GaBN₂ in Cm, #8 by DFT (PBEsol) -> directionally averaged linear coefficient of thermal expansion (CTE) at 300 K 3.988 ×10⁻⁶ K⁻¹, heat-capacity-weighted average of the mode Grüneisen parameters at 300 K 1.092, constant-pressure heat capacity at 300 K 57.08 J/(mol K), entropy at 298.15 K 41.48 J/(mol K)
hexagonal ZnSe by DFT (PBEsol) -> lowest zone-centre optic mode frequency (negative when imaginary) 50.97 1/cm, directionally averaged linear coefficient of thermal expansion (CTE) at 300 K 7.078 ×10⁻⁶ K⁻¹, linear thermal expansion coefficient perpendicular to the c axis at 300 K 7.361 ×10⁻⁶ K⁻¹, CTE ∥ c at 300 K 6.512 ×10⁻⁶ K⁻¹, heat-capacity-weighted average of the mode Grüneisen parameters at 300 K 0.788, constant-pressure heat capacity at 300 K 47.54 J/(mol K); vs measured: ZnSe (F-43m): linear thermal expansion coefficient 7.6 10⁻⁶/K (300 K), heat capacity 49 J/(mol K) (polycrystal, CVD); ZnSe (zincblende, F-43m): linear thermal expansion coefficient 7.6 10⁻⁶/K, Grüneisen parameter 0 (low-temperature limit, from thermal expansion)
Ca₃RhPd in Fmmm, #69 by r2SCAN meta-GGA -> E_above_hull 50 meV atom⁻¹, atomisation energy per atom 3.60 eV per atom, total DOS at the Fermi energy 0.41 per eV per atom, Sommerfeld constant without mass enhancement 4.85 mJ/(mol K²), crystal density 4.54 g cm⁻³
Sc2RuPt in P4/mmm by PBEsol+DMFT -> Sommerfeld parameter γ 2.108 mJ/(mol K²)
Nb₃S in Pm3̄n, #223 by PBEsol+DMFT -> Sommerfeld parameter γ 5.004 mJ/(mol K²)
Ti3Ta2N4 in C2/m, at 4 GPa by PBEsol+DMFT -> Sommerfeld parameter γ 8.550 mJ/(mol K²)
SrN₂ in I4/mmm, #139 by r2SCAN meta-GGA -> E_above_hull 0.0 meV atom⁻¹, atomisation energy per atom 4.45 eV per atom, total DOS at the Fermi energy 0.04 per eV per atom, Sommerfeld constant without mass enhancement 0.27 mJ/(mol K²), crystal density 4.15 g cm⁻³
SiC₃ in P31m, #157 by DFT (PBEsol) -> directionally averaged linear coefficient of thermal expansion (CTE) at 300 K 1.890 ×10⁻⁶ K⁻¹, heat-capacity-weighted average of the mode Grüneisen parameters at 300 K 0.727, constant-pressure heat capacity at 300 K 44.24 J/(mol K), entropy at 298.15 K 23.960 J/(mol K)
CrV₃S₆ in P6₃22, #182 by r2SCAN meta-GGA -> E_above_hull 58 meV atom⁻¹, atomisation energy per atom 4.65 eV per atom, total DOS at the Fermi energy 0.08 per eV per atom, Sommerfeld constant without mass enhancement 1.8 mJ/(mol K²), crystal density 4.05 g cm⁻³
Fe₃CoN₄ in P4̄3m, #215 by PBEsol+DMFT -> Sommerfeld parameter γ 13.392 mJ/(mol K²)
Fe2HfAl in P4/mmm by r2SCAN meta-GGA -> E_above_hull 152 meV atom⁻¹, atomisation energy per atom 5.00 eV per atom, total DOS at the Fermi energy 0.76 per eV per atom, Sommerfeld constant without mass enhancement 7.16 mJ/(mol K²), crystal density 9.18 g cm⁻³, formation enthalpy with spin-orbit coupling -0.181 eV per atom
HfZr₃CN₃ in Pm3̄m, #221 by PET-OMAD-S (machine-learned potential) -> lowest zone-centre optic mode frequency (negative when imaginary) 156.9 1/cm, directionally averaged linear coefficient of thermal expansion (CTE) at 300 K 6.452 ×10⁻⁶ K⁻¹, heat-capacity-weighted average of the mode Grüneisen parameters at 300 K 1.692, constant-pressure heat capacity at 300 K 156.16 J/(mol K), entropy at 298.15 K 151.84 J/(mol K)